Computed values

O9Si3SrTi [P-6c2] was studied in r2SCAN, where its Fröhlich coupling constant α for electrons equals 8.58 and its average LO phonon energy equals 68 meV. Within r2SCAN, CaIn5Sc4 [P4/mmm] is found to have an Im ε_inter at ħω = 0.5 eV of 42, an Im ε_inter at ħω = 0.75 eV of 33, an Im ε_inter at ħω = 1 eV of 36, an Im ε_inter at ħω = 1.25 eV of 37, an Im ε_inter at ħω = 1.5 eV of 28 and an Im ε_inter at ħω = 2 eV of 20.